Computed values

At the r²SCAN level, CePtAl5 in P4/mmm shows an energy above hull of 47 meV/atom, a cohesive energy of 4.61 eV/atom, a states at Fermi level of 0.45 per eV per atom, an unenhanced Sommerfeld coefficient of 7.35 mJ/(mol K²), a density of 5.95 g/cm³ and a formation energy with spin-orbit coupling of -0.666 eV/atom. According to r²SCAN, monoclinic Ca₃Zn₄Ge₂ in C2/m has an energy above hull of 20 meV/atom, a cohesive energy of 2.71 eV/atom, a states at Fermi level of 0.29 per eV per atom, an unenhanced Sommerfeld coefficient of 6.03 mJ/(mol K²) and a density of 4.56 g/cm³. According to PBEsol+DMFT, cubic CrFe₃ in Pm-3n has an electronic heat capacity coefficient γ of 61.32 mJ/(mol K²). At the PET-OMat, anharmonic (SCPH), on a structure that the potential relaxed and DFT didn't level, tetragonal CoPt in I4₁/amd (temperature: 600) shows a vibrational entropy at 600 K by SCPH in a learned potential of 106.0 J/(mol K), a temperature from which it is stable by SCPH in a learned potential of 0.0 K and an anharmonicity σ, without zero-point motion, at 600 K by SCPH in a learned potential of 0.31. According to r²SCAN, orthorhombic EuHfS₃ in Pnma has an isochoric heat capacity (50 K) of 38.5 J/(mol K), an isochoric heat capacity (100 K) of 76.0 J/(mol K), an isochoric heat capacity (200 K) of 106.5 J/(mol K), an isochoric heat capacity (298 K) of 115.5 J/(mol K), an isochoric heat capacity (600 K) of 122.5 J/(mol K) and an isochoric heat capacity (1000 K) of 124.0 J/(mol K). At the r²SCAN level, tetragonal Sr₂Ag₃Sn₄Ge in P-4m2 shows an energy above hull of 49 meV/atom, a cohesive energy of 3.24 eV/atom, a states at Fermi level of 0.36 per eV per atom, an unenhanced Sommerfeld coefficient of 8.5 mJ/(mol K²), a density of 6.74 g/cm³ and a formation energy with spin-orbit coupling of -0.327 eV/atom. At the r²SCAN level, tetragonal Ti₃PdAu in I4mm shows an energy above hull of 72 meV/atom, a cohesive energy of 4.72 eV/atom, a states at Fermi level of 0.57 per eV per atom, an unenhanced Sommerfeld coefficient of 6.65 mJ/(mol K²), a density of 8.92 g/cm³ and a formation energy with spin-orbit coupling of -0.421 eV/atom. According to r²SCAN, orthorhombic Ru₃CuAl₄ in Pmmm has an energy above hull of 0.0 meV/atom, a cohesive energy of 5.34 eV/atom, a states at Fermi level of 0.23 per eV per atom, an unenhanced Sommerfeld coefficient of 4.24 mJ/(mol K²) and a density of 7.49 g/cm³. According to r2SCAN+rVV10, orthorhombic La₃SnSb in Cmmm has an energy above hull of 21 meV/atom, a cohesive energy of 4.85 eV/atom, a states at Fermi level of 0.35 per eV per atom, an unenhanced Sommerfeld coefficient of 4.20 mJ/(mol K²), a density of 6.59 g/cm³ and a formation energy with spin-orbit coupling of -1.062 eV/atom. According to r²SCAN, tetragonal ZrFeCoSi₂ in I-4m2 has an energy above hull of 27 meV/atom, a cohesive energy of 5.51 eV/atom, a states at Fermi level of 0.50 per eV per atom, an unenhanced Sommerfeld coefficient of 5.85 mJ/(mol K²) and a density of 6.49 g/cm³. At the r²SCAN level, orthorhombic HfZr₃Si₂ in Fmm2 shows an energy above hull of 3 meV/atom, a cohesive energy of 6.28 eV/atom, a states at Fermi level of 0.44 per eV per atom, an unenhanced Sommerfeld coefficient of 6.24 mJ/(mol K²), a density of 7.33 g/cm³ and a formation energy with spin-orbit coupling of -0.815 eV/atom. At the r²SCAN level, hexagonal Y₃Zr₄ in P6₃/m shows an energy above hull of 102 meV/atom, a cohesive energy of 4.92 eV/atom, a states at Fermi level of 1.22 per eV per atom, an unenhanced Sommerfeld coefficient of 20.16 mJ/(mol K²) and a density of 5.55 g/cm³. At the r2SCAN+rVV10 level, CuTeSe3 in P-1 shows an energy above hull of 139 meV/atom, a cohesive energy of 2.90 eV/atom, a states at Fermi level of 0.36 per eV per atom, an unenhanced Sommerfeld coefficient of 4.20 mJ/(mol K²), a density of 5.24 g/cm³ and a formation energy with spin-orbit coupling of 0.045 eV/atom. At the r²SCAN level, tetragonal LaFeNiSi₂ in I-4m2 shows an energy above hull of 34 meV/atom, a cohesive energy of 5.15 eV/atom, a states at Fermi level of 0.77 per eV per atom, an unenhanced Sommerfeld coefficient of 9.10 mJ/(mol K²) and a density of 6.17 g/cm³. According to r²SCAN, cubic HfRh₃H in Pm-3m has an energy above hull of 0.0 meV/atom, a cohesive energy of 5.71 eV/atom, a states at Fermi level of 0.43 per eV per atom, an unenhanced Sommerfeld coefficient of 5.10 mJ/(mol K²), a density of 13.07 g/cm³ and a formation energy with spin-orbit coupling of -0.705 eV/atom. At the r²SCAN level, monoclinic ScWN₃ in P2₁/m shows a vibrational entropy (50 K) of 6.0 J/(mol K), a vibrational entropy (100 K) of 21.0 J/(mol K), a vibrational entropy (200 K) of 55.5 J/(mol K), a vibrational entropy (298 K) of 87.0 J/(mol K), a vibrational entropy (600 K) of 158.5 J/(mol K) and a vibrational entropy (1000 K) of 218.0 J/(mol K). At the PBEsol+DMFT level, tetragonal ErRu₂Sn in I4/mmm shows an electronic heat capacity coefficient γ of 11.356 mJ/(mol K²). At the r²SCAN level, monoclinic V₇Mo₂ in C2/m shows an energy above hull of 9 meV/atom, a cohesive energy of 4.95 eV/atom, a states at Fermi level of 1.30 per eV per atom, an unenhanced Sommerfeld coefficient of 27.63 mJ/(mol K²) and a density of 7.36 g/cm³. At the r²SCAN level, triclinic Ag₃(AsO₄)₂ in P-1 shows an energy above hull of 40 meV/atom, a cohesive energy of 3.62 eV/atom, a states at Fermi level of 0.16 per eV per atom, an unenhanced Sommerfeld coefficient of 4.8 mJ/(mol K²) and a density of 5.48 g/cm³. At the r²SCAN level, tetragonal Mn₃Pt₄Al in I4/mmm shows an energy above hull of 16 meV/atom, a cohesive energy of 5.33 eV/atom, a states at Fermi level of 0.18 per eV per atom, an unenhanced Sommerfeld coefficient of 3.36 mJ/(mol K²), a density of 13.75 g/cm³ and a formation energy with spin-orbit coupling of -0.806 eV/atom. At the r²SCAN level, monoclinic La₃Au₂In₄ in C2/m shows an energy above hull of 9 meV/atom, a cohesive energy of 3.93 eV/atom, a states at Fermi level of 0.59 per eV per atom, an unenhanced Sommerfeld coefficient of 12.51 mJ/(mol K²), a density of 8.72 g/cm³ and a formation energy with spin-orbit coupling of -0.806 eV/atom. At the r²SCAN level, tetragonal Ca₂BiH in P4/nmm shows an isochoric heat capacity (50 K) of 31.2 J/(mol K), an isochoric heat capacity (100 K) of 56.0 J/(mol K), an isochoric heat capacity (200 K) of 72.0 J/(mol K), an isochoric heat capacity (298 K) of 80.4 J/(mol K), an isochoric heat capacity (600 K) of 92.4 J/(mol K) and an isochoric heat capacity (1000 K) of 96.8 J/(mol K). According to r²SCAN, orthorhombic Zr₃NiGe₂ in Pnma has an energy above hull of 31 meV/atom, a cohesive energy of 5.72 eV/atom, a states at Fermi level of 0.56 per eV per atom, an unenhanced Sommerfeld coefficient of 7.92 mJ/(mol K²) and a density of 7.22 g/cm³. According to PBEsol+DMFT, tetragonal CoNiAl₂ in P4/mmm (with the lattice vectors of CoNiZn₂) has an electronic heat capacity coefficient γ of 3.604 mJ/(mol K²). According to r²SCAN, orthorhombic SrPdAl₂ in Cmcm has an energy above hull of 0.0 meV/atom, a cohesive energy of 3.93 eV/atom, a states at Fermi level of 0.42 per eV per atom, an unenhanced Sommerfeld coefficient of 3.92 mJ/(mol K²) and a density of 4.57 g/cm³. In experiments on MnSi (P213), the heat capacity is 45.93 J/(mol K) (298.15 K) and the standard entropy is 46.5 J/(mol K) (298 K). At the r²SCAN level, cubic manganese monosilicide (MnSi) in Pm-3m shows a mean linear thermal expansion coefficient at 300 K of 10.22 10⁻⁶/K, a mean Grüneisen parameter at 300 K of 2.271, a heat capacity at constant pressure at 300 K of 45.22 J/(mol K) and an entropy at 298.15 K of 44.92 J/(mol K). At the PBEsol+DMFT level, the (110) surface of NiAl4 in I4/mmm (3.9 Å film) shows an electronic heat capacity coefficient γ of 7.455 mJ/(mol K²). As measured, MoC (phase not stated) has a Sommerfeld coefficient of 4.4 mJ/(mol K²) (nearly stoichiometric, composition closest to 1:1). At the PBEsol+DMFT level, gamma-molybdenum monocarbide (MoC) in P-6m2 shows an electronic heat capacity coefficient γ of 1.024 mJ/(mol K²). According to r2SCAN+rVV10, rhombohedral InCrTe₂ in R3m has an energy above hull of 62 meV/atom, a cohesive energy of 3.21 eV/atom, a states at Fermi level of 0.24 per eV per atom, an unenhanced Sommerfeld coefficient of 2.28 mJ/(mol K²), a density of 6.45 g/cm³ and a formation energy with spin-orbit coupling of -0.350 eV/atom. According to r²SCAN, Sr2Cu(HSeO3)2(SeO3)2 in P-1 has a vibrational entropy (50 K) of 46 J/(mol K), a vibrational entropy (100 K) of 145 J/(mol K), a vibrational entropy (200 K) of 319 J/(mol K), a vibrational entropy (298 K) of 458 J/(mol K), a vibrational entropy (600 K) of 754 J/(mol K) and a vibrational entropy (1000 K) of 998 J/(mol K). At the r²SCAN level, trigonal BaGaSn in P3m1 shows an energy above hull of 9 meV/atom, a cohesive energy of 3.38 eV/atom, a states at Fermi level of 0.43 per eV per atom, an unenhanced Sommerfeld coefficient of 3.06 mJ/(mol K²), a density of 5.64 g/cm³ and a formation energy with spin-orbit coupling of -0.666 eV/atom. At the r²SCAN level, tetragonal MgFeRh₄Al₂ in P4/mmm shows an energy above hull of 0.0 meV/atom, a cohesive energy of 5.25 eV/atom, a states at Fermi level of 0.16 per eV per atom, an unenhanced Sommerfeld coefficient of 3.04 mJ/(mol K²) and a density of 8.38 g/cm³.